* Ce8Pt2ZrO20 in P1: r2SCAN+U crystal density 7.77 g/cm^3, energy above the convex hull of competing phases 45 meV atom⁻¹
* Ta5Nb3 in P4/mmm: r2SCAN unscreened Drude ħω_p 8.37 eV, lowest of the three principal unscreened plasma energies 8.05 eV, −ε_1/ε_2 at 633 nm 0.34, opaque-surface solar absorptance α_sol 32 %, luminous transmittance of a 10 nm thick film 36 %, average interband ε₂ between 800 and 2500 nm 8.0
* Ti2Ni2Sn in P4/mbm: r2SCAN unscreened Drude ħω_p 3.40 eV, lowest of the three principal unscreened plasma energies 2.21 eV, lowest plasmon energy 16.13 eV, opaque-surface solar absorptance α_sol 41 %, luminous transmittance of a 10 nm thick film 18 %, width of the photon-energy range with hyperbolic dispersion 0.07 eV
* PtS2 on PtSe2: r2SCAN+rVV10 interface binding energy 14.9 meV Å⁻², interlayer separation 3.36 Å, interface dipole potential step 0.0588 eV
* AlBa3F9 in Pnma, orthorhombic, S-on-F substitution (S_F), Wyckoff position 4c at (0.36, 0.25, 0.65): r2SCAN with HSE06 band edges (remark: further charges may be stable) PL FWHM (300 K, electron capture, initial charge 0) 0.68 eV
* RhW3P2 in I-4m2, tetragonal: PET-MAD, harmonic, on a structure that the potential relaxed and DFT didn't minimum optical mode frequency at Γ from a machine-learning force field (MLFF, imaginary modes negative) 9 cm⁻¹, MLIP highest zone-center phonon frequency without the non-analytical correction 470 cm⁻¹, MLIP-predicted frequency of the softest cell-doubling mode (negative for an unstable mode) -61 cm⁻¹, imaginary soft-mode frequency from an ML potential (most negative value, 0 if none) -61 cm⁻¹, maximum phonon frequency (machine-learning potential) 471 cm⁻¹
* AlSb(10-11) slab in P6_3/mmc, hexagonal: r2SCAN+rVV10 surface energy 0.60 J m⁻²
* YPmNa2F8 in I-4m2, tetragonal: r2SCAN hole eff. mass (ab plane) 4.5 m_e, c-axis hole effective mass 2.1 m_e